Calculated properties

When AgAuGa2Te4 [I-4] is calculated with r2SCAN+rVV10, the mean phonon frequency is 115 1/cm, the Debye temperature from the mean phonon frequency is 220 K, the largest frequency gap in the phonon band structure is 43 1/cm, the zero-point energy is 21.4 meV/atom and the specific isochoric heat capacity cv at T = 298 K is 0.202 J/g·K.
When a sulfur vacancy (V_S) in CdBeS2 [I-42d] is calculated with HSE06, the charge-state transition level (2+/0) referenced to the VBM is 1.54 eV and the charge-state transition level (2+/0) under the CBM is 1.98 eV.
When the (111) surface of CaLa2PtO6 [P2_1/c] is calculated with r2SCAN+rVV10, the surface ionization potential (IP) is 5.04 eV.
We ran r2SCAN on Sc2FeIrGa4 [Amm2] and found that its DOS at EF with SOC is 0.51 per eV per atom.
We ran r2SCAN+rVV10 on SrYSe2 [R-3m] and found that its volume per atom is 26.4 Å3/atom.
We ran rVV10 on Sb2O3 [P2_1/c] (biaxial ε∥ = -2.4%, (010) plane) and found that its lowest ω_opt(Γ) (< 0 if imaginary) is 30.27 1/cm.
When the (11-20) surface of skutterudite Co2Ge3S3 [R-3] (ending in Ge2S2 over Co4Ge2S2, from the bulk band edges) is calculated with HSE06, the surface ionization potential (IP) is 4.95 eV.
We ran r2SCAN on the (100) surface of SrGe2B2O8 [Pnma] (outermost layer O (out of 3 O), subsurface 2 B, 2 O (out of 3 O) and 2 O) and found that its surface relaxation Δz of the outer O atoms (relative to the slab center, outward positive) is -0.24 Å.